| Compound | Space group | System | Functional | Remark | Result |
|---|---|---|---|---|---|
| Nd2S3 | Pnma | at 600 K | r²SCAN | - | lattice thermal conductivity 1.4 W/(m K); isotopically pure lattice thermal conductivity 1.4 W/(m K); lattice thermal conductivity in 100 nm grains 1.2 W/(m K); lattice thermal diffusivity 0.84 mm²/s; isochoric heat capacity 1.70 MJ/(m³ K); heat capacity weighted anharmonic linewidth percent of frequency 4.4 |
| FeGeOSe | Pca2$_{1}$, orthorhombic | - | r2SCAN+rVV10 | has imaginary modes; without LO-TO splitting | top optical phonon 529 cm⁻¹ |
| Ba4Zn | I4/mmm | - | PET-OMAD-S (machine-learned potential) | - | lowest optical phonon at the zone centre (negative if imaginary) 30.95 cm⁻¹ |
| PdS2O7 | P21/c | - | r²SCAN | - | volume 13.2 Å³ per atom |
| C$_{13}$H$_{15}$NO$_{4}$ | P-1, triclinic | - | r2SCAN+rVV10 | - | elastic constant (C11) 16.0 GPa; elastic constant (C12) 7.1 GPa; elastic constant (C13) 8.1 GPa; elastic constant (C22) 27.4 GPa; elastic constant (C23) 9.9 GPa; elastic constant (C33) 26.2 GPa |
| La$_{2}$Cu$_{2}$GeAl | P-6m2, hexagonal | - | vdW-DF | doubtful: it includes the strain energy of another functional's geometry | energy of formation -0.47 eV per atom |
| Au2Cu | I4/mmm | (001) surface, 16.5 Å film | AM05 | - | density of states within about 0.2 eV of the Fermi level 0.265 states/eV per atom |
| vanadium gallium oxide VGaO$_{3}$ | R-3, rhombohedral | - | AM05 | - | density of states within about 0.2 eV of the Fermi level 0.623 states/eV per atom; spin polarisation near the Fermi level 99.99 %; largest spin moment on one atom 1.792 μB |
| Cs2Ti(IO3)6 | R-3 | - | r²SCAN | - | hole mass (in the ab plane) 5.7 m_e; hole mass (along c) 3.6 m_e |
| hafnium molybdenum carbide Hf$_{2}$Mo$_{2}$C$_{3}$ | C2/m, monoclinic | - | r²SCAN | - | calculated band gap 0.00 eV |
| calcium thorium sulfide Ca$_{2}$ThS$_{4}$ | Cmmm, orthorhombic | - | SevenNet-l3i5 (machine-learned potential) | - | energy of formation -2.04 eV per atom |
| ZrTiIr6 | Fm-3m | -1.6% uniaxial strain along [001] | PBEsol+DMFT | - | calculated band gap 0.00 eV |
| zirconium tantalum sulfide Zr$_{4}$TaS$_{10}$ | C2/m, monoclinic | - | r2SCAN+D3(BJ) | - | volume 21.9 Å³ per atom |
| RbVO$_{2}$(IO$_{3}$)$_{2}$ | P-1, triclinic | - | r²SCAN | - | bulk over shear modulus 1.66; longitudinal sound speed 3.19 km/s; transverse sound speed 1.85 km/s; mean sound speed 2.05 km/s; Debye temperature 240 K; minimum lattice thermal conductivity 0.59 W/(m K) |
| Nb2Fe6B | I4/mmm | - | r²SCAN | - | states at the Fermi level per eV per atom of its element (Nb 4d) 0.62; states at the Fermi level per eV per atom of its element (Fe 3d) 0.77; states at the Fermi level per eV per atom of its element (B 2p) 0.16 |
| intermetallic Ba$_{3}$Au$_{4}$ | Cmcm, orthorhombic | - | r²SCAN | - | states at the Fermi level per eV per atom of its element (Ba 5d) 0.89; states at the Fermi level per eV per atom of its element (Au 5d) 0.040 |